First-principles data

## Ta2SiC [P63/mmc]
revTPSS results
unit-cell volume (Z = 2): 108.6 Å³

## Ag5Al3 [P3m1]
HISS results
unit-cell volume (8 atoms): 136.2 Å³
volume per atom: 17.02 Å³

## stannous oxide [Pmn21]
rev-vdW-DF2 results
unit-cell volume (4 atoms): 76.18 Å³
volume per atom: 19.05 Å³

## β-carborundum
PET-MAD-S 1.6 (machine-learned potential) results
unit cell volume (Z = 4): 82.76 Å³

## K3Ag3Sb2 [R-3m]
OFR2 results
unit cell volume (hexagonal axes): 715.7 Å³
number of formula units Z: 3
volume per atom: 29.82 Å³

## BaGa2H2 [P-3m1]
PET-OMat-S (machine-learned potential) results
cell volume: 89.72 Å³
number of formula units Z: 1

## CeNiSi4 [Cmcm]
HSE06 hybrid DFT results
volume of the conventional unit cell (24 atoms): 382.2 Å³

## Sb2GaP2As [I4mm]
r2SCAN meta-GGA results
conventional cell volume (12 atoms): 265.5 Å³
volume per atom: 22.12 Å³

## cubic caesium cadmium chloride [Pm-3m]
DFT-LDA results
unit-cell volume: 134.8 Å³
number of atoms in the cell: 5
volume per atom: 26.96 Å³

## V3Co2Pt [P4/mmm]
DFT (PBEsol) results
volume of the conventional unit cell (Z = 1): 72.89 Å³

## Ga8Se [I4/mmm]
r2SCAN meta-GGA results
unit-cell volume (18 atoms): 341.1 Å³

## aluminium diboride [P6/mmm]
r2SCAN meta-GGA results
cell volume (Z = 1): 25.30 Å³
volume per atom: 8.433 Å³

## Pb8RhGe7F48 [P-1]
PBE0 results
unit cell volume (64 atoms): 1117 Å³

## Zr2FeSi3 [P63/mmc]
HISS results
unit cell volume (Z = 2): 171.4 Å³

## MgHgZnS3 [Imm2]
PET-OMat-S (machine-learned potential) results
conventional cell volume: 279.4 Å³
number of formula units Z: 2
volume per atom: 23.28 Å³

## LaRuSnSi [P21/m]
MACE-MPA-0 (machine-learned potential) results
unit cell volume: 174.9 Å³
number of formula units Z: 2

## WAl2Cu [P4/mmm]
r2SCAN meta-GGA results
cell volume V: 56.48 Å³
number of atoms in the cell: 4

## Sc2VS4Cl2 [I4/mmm]
DFT-LDA results
unit cell volume (18 atoms): 474.6 Å³

## iridium(IV) sulfide [Pbcn]
r2SCAN meta-GGA results
conventional cell volume (Z = 4): 200.8 Å³

## Ba3Sc2Bi4 [C2/m]
r2SCAN meta-GGA results
unit cell volume (18 atoms): 714.7 Å³
volume per atom: 39.71 Å³

## TaRu3 [I4/mmm]
TPSS results
cell volume (Z = 2): 117.1 Å³

## TiMo2Si3Ge3 [C2]
r2SCAN meta-GGA results
cell volume V (18 atoms): 258.7 Å³

## Ba2ZnO3 [Immm]
DFT (PBEsol) results
unit cell volume (Z = 2): 199.2 Å³
volume per atom: 16.60 Å³

## Cu3MgV4O14 [P1]
r²SCAN+U results
volume of the conventional unit cell: 294.1 Å³
number of atoms in the cell: 22